First-principles data

[HSE] chalcopyrite CuGaS2, (110) surface, terminated by CuGaS2 over CuGaS2, from the bulk band edges: surface ionization potential = 6.00 eV
[r2SCAN with HSE06 band edges] MgBeS2 (#122), vacant S site (Va_S): number of unpaired electrons per defect of charge +2 = 0.00, number of unpaired electrons per defect of charge +1 = 1, number of unpaired electrons per defect of charge 0 = 0.00
[r2SCAN+rVV10] Ho3TlS (#62): formation enthalpy = -1.18 eV atom⁻¹
[r2SCAN+SOC] CaTi(BO3)2 (#148), p-type carriers: absolute Seebeck coefficient S(T = 900 K) at doping level N = 1e+18 cm⁻³ = 827 μV K⁻¹, absolute Seebeck coefficient S(T = 900 K) at doping level N = 1e+19 cm⁻³ = 629 μV K⁻¹, absolute Seebeck coefficient S(T = 900 K) at doping level N = 1e+20 cm⁻³ = 431 μV K⁻¹, absolute Seebeck coefficient S(T = 900 K) at doping level N = 1e+21 cm⁻³ = 234 μV K⁻¹
[r2SCAN+rVV10] Ag2MnGaSe4 (#82): formation enthalpy = -0.47 eV atom⁻¹
[r²SCAN] orthorhombic Sm2TiO5: electron occupation of the 5d subshell per samarium atom = 1.2, centre of gravity of the occupied Sm 5d states with respect to the top of the valence band = -2.30 eV, electron occupation of the 3d subshell per titanium atom = 2.0, centre of gravity of the occupied Ti 3d states with respect to the top of the valence band = -2.87 eV, electron occupation of the 2p subshell per oxygen atom = 4.9, centre of gravity of the occupied O 2p states with respect to the top of the valence band = -1.81 eV
[r²SCAN] Pt12In3Sn (P4/mmm) (remark: metallic, and in good metals electrons carry most of the heat): B/G = 3.20, longitudinal acoustic velocity = 4.17 km/s, vt = 1.96 km/s, mean sound velocity vm = 2.20 km/s, T_Debye = 259 K, minimum lattice thermal conductivity = 0.70 W m⁻¹ K⁻¹
[GGA-PBEsol] RaAg2SnS4 (#23), (010) surface, 7.2 Å thick film: surface ionization potential = 5.59 eV
[r2SCAN+U] Ba2YWO6 (#166): ΔE to next VB (same spin) = 2.49 eV
[r2SCAN+rVV10 with HSE06 band edges] Fm-3m MgSe(100) on Fm-3m NaCl(100): VBM of MgSe relative to NaCl = 3.58 eV, CBM of MgSe relative to NaCl = -0.565 eV
[r2SCAN+rVV10] SrPo (Fm-3m), at 600 K: cubic anharmonic force as a percentage of the harmonic force at classical thermal displacements = 28, % of heat-carrying phonon scattering from 4ph processes = 23, percentage contribution of tunneling to thermal conductivity = 2
[r²SCAN] Sr2Ag3AuZn4 (#115): C_abs/V of a small sphere in water (400–700 nm) = 21 μm²/μm³, C_abs/V of a small sphere in water (700–1350 nm) = 3.4 μm²/μm³
[HISS] ordered Ta0.5Nb0.5W2Mo (#115), Zr dopant on a W site (Zr_W) (site 1 of 3), x_Zr = 6.25%: density of states N(E) averaged over approximately EF ± 0.4 eV = 0.381 states/eV per atom
[r²SCAN] VCo5 (#65): theoretical energy gap = 0.00 eV
[r²SCAN] MgScPt (#107), lattice fixed to that of MgScNi: lowest Γ-point phonon frequency excluding acoustic modes (imaginary reported as negative) = 174.1 cm-1
[r²SCAN] RbRhF5 (Imma): net spin moment = 0.00 μB/atom
[r²SCAN] TiAl3-type Pd3In, uniaxial [110] strain of +1.5%: atomic volume = 16.0 Å3/atom
[r²SCAN] YRh3Si7 (#167): CIELAB lightness L* = 75, redness (a*) = 0.00, colour coordinate b* = -2, chroma C* = 2
[HSE] zinc-blende Si0.5Ge0.5, As–F complex (As_Si–F_i), atomically ordered alloy (remark: As_Si–F_i(+2) can rearrange into a lower defect): (2+/0) defect level above the top of the valence band = 0.03 eV, (2+/0) defect level below the bottom of the conduction band = 1.06 eV
[r²SCAN] Na3Ag3CdCl8 (#166): theoretical direct band gap = 3.17 eV
[r2SCAN50] K5CoSeO2 (#123), neutral vacant Se site (Va_Se), 36 atoms/cell (remark: doubtful): theoretical width of the largest electronic gap close to EF = 1.631 eV
[r²SCAN] orthorhombic ZnGeN2 (Pna21), Ge 3d core level, reference: germanium, in space group 227: binding energy relative to the valence band maximum = 28.86 eV, core-level binding energy shift = -0.50 eV, initial-state core-level shift = -1.14 eV, final-state contribution to the core-level shift = 0.64 eV
[r²SCAN] V5Ge3B (#193): F_vib(50 K) = 50 meV/atom, F_vib(100 K) = 49 meV/atom, F_vib(200 K) = 38 meV/atom, F_vib(298 K) = 19 meV/atom, F_vib(600 K) = -80 meV/atom, F_vib(1000 K) = -269 meV/atom
[r²SCAN] MgHfNi2Bi2 (I-42d), at 300 K: single-grain lattice thermal conductivity κl (a axis, 100 nm grain) = 4.4 W m⁻¹ K⁻¹, κL along b in a single 100 nm grain = 4.4 W m⁻¹ K⁻¹, intragranular κ_lat along the c axis (grain size 100 nm) = 3.7 W m⁻¹ K⁻¹